First-principles data

Calculations on Sn2TiTe2Se4 (C2/m) with r²SCAN+rVV10 yield a shortest distance from Sn to its first shell of neighbours of 2.699 Å and a longest distance from Sn to its first shell of neighbours of 2.913 Å.